According to r2SCAN+U, the copper nickel oxide Cu2NiO3 (space group Pmmn) (evaluated at temperature T = 600 K) has a 50% thermal conductivity accumulation frequency of 62 cm-1 and a 90% thermal conductivity accumulation frequency of 218 cm-1.
At the DFT-r2SCAN level, the lanthanum tungsten oxide La2W3O12 (space group C2/c) (evaluated at temperature T = 300 K) shows a 50% thermal conductivity accumulation frequency of 39 cm-1 and a 90% thermal conductivity accumulation frequency of 256 cm-1.
At the DFT-r2SCAN level, lithium sodalite (Al3Li4Si3O12Cl) (evaluated at temperature T = 300 K) shows a 50% thermal conductivity accumulation frequency of 50 cm-1 and a 90% thermal conductivity accumulation frequency of 141 cm-1.
According to DFT-r2SCAN, BeB2C2 (space group Pmmn) (evaluated at temperature T = 300 K) has a 50% thermal conductivity accumulation frequency of 216 cm-1 and a 90% thermal conductivity accumulation frequency of 398 cm-1.
According to DFT-r2SCAN, the calcium hafnium sulfide Ca2HfS4 (space group Cmmm) (evaluated at temperature T = 600 K) has a 50% thermal conductivity accumulation frequency of 64 cm-1 and a 90% thermal conductivity accumulation frequency of 179 cm-1.
According to DFT-r2SCAN, ThTi2O6 (space group C2/c) (at 600 K) has a 50% thermal conductivity accumulation frequency of 57 cm-1 and a 90% thermal conductivity accumulation frequency of 291 cm-1.
According to DFT-r2SCAN, orthorhombic perovskite GaPrO3 (evaluated at temperature T = 300 K) has a 50% thermal conductivity accumulation frequency of 62 cm-1 and a 90% thermal conductivity accumulation frequency of 258 cm-1.